- FeGeTi (P6_3/mmc): r2SCAN ΔHf -0.27 eV per atom
- Ca2Ni2Sn (C2/c): r2SCAN ΔHf -0.37 eV per atom
- Al2AsBi (I-42d): HSE06 ΔHf -0.30 eV per atom
- RuSbTa (F-43m): r2SCANh ΔHf -0.57 eV per atom
- CrSbS3 (Pnma): r2SCAN+rVV10 ΔHf -0.71 eV per atom
- MgZr2Mn (P4/mmm): r2SCAN ΔHf -0.01 eV per atom
- N4TiW3 (Pm-3m): r2SCAN ΔHf -0.31 eV per atom
- PdPt3Y4 (P4/mmm): HSE06 ΔHf -1.27 eV per atom
- C3Hf2NZr2 (R-3m): r2SCAN ΔHf -1.38 eV per atom
- NPtTi3 (Cmcm): r2SCAN ΔHf -1.32 eV per atom
- BiCaEu (I4/mmm): r2SCAN+rVV10 ΔHf -0.98 eV per atom
- Cu2GeS2Se2Zn (Fmm2): PBEsol ΔHf -0.41 eV per atom